DFT results

Q: What does PET-OMat-S (machine-learned potential) give for Al2 Bi3 Ga1 in No. 156?
A: The G_Hill is 20.46 GPa, the modulus of elasticity (Hill average) is 51.80 GPa, the elastic stiffness c11 is 65.55 GPa, the elastic stiffness c12 is 25.29 GPa, the elastic stiffness c13 is 18.18 GPa and the elastic stiffness c33 is 77.84 GPa.

Q: What does PET-MAD-S 1.6 (machine-learned potential) give for Au2 Ba1 Sn1 Sr1 in No. 8?
A: The G_Hill is 16.77 GPa, the modulus of elasticity (Hill average) is 44.83 GPa, the maximum zone-centre vibrational frequency of the computational cell is 126.9 cm⁻¹, the relative energy vs. the Imm2 ordering with 100% heteroatomic pairs is -2.675 meV atom⁻¹, the Poisson's ratio (Hill) is 0.336 and the longitudinal sound velocity vl (polycrystalline) is 2.833 km/s.

Q: What does PET-OMat-S+D3(BJ) (machine-learned potential) give for Cd2Zn2SeTe3 in Pmm2?
A: The G_Hill is 17.34 GPa, the modulus of elasticity (Hill average) is 46.19 GPa, the maximum zone-centre vibrational frequency of the computational cell is 187.4 cm⁻¹, the energy relative to the ordered Fmm2 structure is 2.490 meV atom⁻¹, the Poisson's ratio (Hill) is 0.332 and the longitudinal sound velocity vl (polycrystalline) is 3.481 km/s.

Q: What does SevenNet-l3i5 (machine-learned potential) give for Al3As2Se in P-3m1?
A: The G_Hill is 35.25 GPa, the modulus of elasticity (Hill average) is 92.19 GPa, the elastic stiffness c11 is 123.0 GPa, the elastic stiffness c12 is 58.58 GPa, the elastic stiffness c13 is 57.93 GPa and the elastic stiffness c33 is 123.9 GPa.

Q: What does PET-OMat-S (machine-learned potential) give for C2 S1 Sc4 Zn1 in No. 187?
A: The G_Hill is 53.02 GPa, the modulus of elasticity (Hill average) is 130.7 GPa, the elastic stiffness c11 is 188.6 GPa, the elastic stiffness c12 is 46.41 GPa, the elastic stiffness c13 is 37.21 GPa and the elastic stiffness c33 is 127.2 GPa.

Task: estimate the SevenNet-l3i5 (machine-learned potential) result for B3 W2 in No. 44.
Answer: G_Hill 115.3 GPa, modulus of elasticity (Hill average) 309.4 GPa, Poisson's ratio (Hill) 0.342, longitudinal sound velocity vl (polycrystalline) 5.969 km/s, shear sound speed (polycrystalline) 2.928 km/s and θD^el 456.2 K

Task: estimate the MACE-MPA-0 (machine-learned potential) result for Cr1 Ga1 in No. 221.
Answer: G_Hill 46.23 GPa, modulus of elasticity (Hill average) 120.7 GPa and Poisson's ratio (Hill) 0.306

Q: What does MACE-MPA-0 (machine-learned potential) give for Ni1 Ta2 V1 in No. 123?
A: The G_Hill is 50.33 GPa, the modulus of elasticity (Hill average) is 138.4 GPa, the elastic stiffness c11 is 254.3 GPa, the elastic stiffness c12 is 154.8 GPa, the elastic stiffness c13 is 148.7 GPa and the elastic stiffness c33 is 242.4 GPa.

Task: estimate the PET-OMat-S (machine-learned potential) result for tetrataenite (NiFe).
Answer: G_Hill 85.11 GPa, modulus of elasticity (Hill average) 219.1 GPa, elastic stiffness c11 327.0 GPa, elastic stiffness c12 28.86 GPa, elastic stiffness c13 140.7 GPa and elastic stiffness c33 283.5 GPa

Q: What does PBEsol give for Au7 Nb1 in No. 225 (remark: doubtful: the cells may be in different spin or electronic states, so their differences needn't come from the stated change)?
A: The G_Hill is 23.72 GPa, the modulus of elasticity (Hill average) is 68.14 GPa, the elastic stiffness c11 is 197.0 GPa, the elastic stiffness c12 is 168.5 GPa and the elastic stiffness c44 is 33.44 GPa.

Task: estimate the PET-MAD-S 1.6 (machine-learned potential) result for barium thioaluminate (BaAl2S4) in No. 66.
Answer: G_Hill 21.04 GPa, modulus of elasticity (Hill average) 52.77 GPa, Poisson's ratio (Hill) 0.254, longitudinal sound velocity vl (polycrystalline) 4.667 km/s, shear sound speed (polycrystalline) 2.679 km/s and θD^el 299.6 K

Task: estimate the r2SCAN result for Ag1 Al1 Mg2 Te4 in No. 121.
Answer: G_Hill 15.25 GPa, modulus of elasticity (Hill average) 40.79 GPa, elastic stiffness c11 54.77 GPa, elastic stiffness c12 35.09 GPa and elastic stiffness c13 35.63 GPa

Q: What does MACE-MPA-0 (machine-learned potential) give for HfTiGe2O8 in C2/m (on the lattice of HfSnGe2O8)?
A: The G_Hill is 98.97 GPa, the modulus of elasticity (Hill average) is 247.0 GPa, the Poisson's ratio (Hill) is 0.248, the longitudinal sound velocity vl (polycrystalline) is 6.902 km/s, the shear sound speed (polycrystalline) is 3.995 km/s and the θD^el is 591.0 K.

Task: estimate the PET-OMat-S (machine-learned potential) result for Cd6 Hg1 S7 in No. 160.
Answer: G_Hill 17.73 GPa, modulus of elasticity (Hill average) 47.84 GPa, elastic stiffness c11 77.92 GPa, elastic stiffness c12 43.71 GPa, elastic stiffness c13 36.20 GPa and elastic stiffness c33 86.75 GPa

Task: estimate the PBEsol result for Cd2 S2 Te1 Zn1 in No. 156.
Answer: G_Hill 17.69 GPa, modulus of elasticity (Hill average) 47.86 GPa, elastic stiffness c11 77.71 GPa, elastic stiffness c12 39.77 GPa, elastic stiffness c13 38.62 GPa and elastic stiffness c33 101.1 GPa

Q: What does vdW-DF give for Au1 La1 O1 in No. 129?
A: The G_Hill is 20.60 GPa, the modulus of elasticity (Hill average) is 55.60 GPa, the elastic stiffness c11 is 100.9 GPa, the elastic stiffness c12 is 41.98 GPa and the elastic stiffness c13 is 44.86 GPa.

Task: estimate the PET-MAD-S 1.6 (machine-learned potential) result for As1 F5 Fr2 O1 in No. 107.
Answer: G_Hill 7.35 GPa, modulus of elasticity (Hill average) 19.91 GPa, elastic stiffness c11 46.27 GPa, elastic stiffness c12 10.26 GPa, elastic stiffness c13 15.54 GPa and elastic stiffness c33 32.37 GPa

Task: estimate the r2SCAN+D3(BJ) result for Cl3 Si1 in No. 148.
Answer: G_Hill 4.71 GPa, modulus of elasticity (Hill average) 11.86 GPa, elastic stiffness c11 17.55 GPa, elastic stiffness c12 4.24 GPa and elastic stiffness c13 2.29 GPa

Task: estimate the PET-OMat-S (machine-learned potential) result for CaRu2Zn2B in P4/mmm.
Answer: G_Hill 57.74 GPa, modulus of elasticity (Hill average) 147.6 GPa, elastic stiffness c11 267.1 GPa, elastic stiffness c12 48.81 GPa, elastic stiffness c13 57.56 GPa and elastic stiffness c33 160.5 GPa

Task: estimate the PBEsol result for F6 Hf1 Li1 Na1 in No. 149.
Answer: G_Hill 26.99 GPa, modulus of elasticity (Hill average) 68.66 GPa, elastic stiffness c11 76.88 GPa, elastic stiffness c12 29.58 GPa and elastic stiffness c13 37.74 GPa

Q: What does PBEsol give for ordered Cs2Rb2Zn0.5Hg0.5Bi2 in No. 12?
A: The G_Hill is 3.80 GPa, the modulus of elasticity (Hill average) is 10.17 GPa, the maximum zone-centre vibrational frequency of the computational cell is 245.0 cm⁻¹, the Cs2Rb2HgBi2–Cs2Rb2ZnBi2 mixing energy (R-3m endmembers as reference) is 0.763 meV atom⁻¹, the Poisson's ratio (Hill) is 0.338 and the longitudinal sound velocity vl (polycrystalline) is 1.859 km/s.

Task: estimate the HSE06 result for Al2 Si1 Te1 in No. 122.
Answer: G_Hill 33.07 GPa, modulus of elasticity (Hill average) 83.49 GPa, elastic stiffness c11 88.62 GPa, elastic stiffness c12 43.27 GPa, elastic stiffness c13 42.57 GPa and elastic stiffness c33 93.04 GPa

Task: estimate the PET-OMat-S (machine-learned potential) result for C2 Hf3 N2 Ta1 in No. 166.
Answer: G_Hill 160.6 GPa, modulus of elasticity (Hill average) 399.9 GPa, elastic stiffness c11 467.1 GPa, elastic stiffness c12 142.5 GPa, elastic stiffness c13 174.5 GPa and elastic stiffness c33 439.0 GPa

Q: What does PET-OMat-S (machine-learned potential) give for Ni2 Re1 Rh5 in No. 139?
A: The G_Hill is 123.9 GPa, the modulus of elasticity (Hill average) is 316.9 GPa, the elastic stiffness c11 is 373.5 GPa, the elastic stiffness c12 is 176.4 GPa, the elastic stiffness c13 is 185.0 GPa and the elastic stiffness c33 is 318.4 GPa.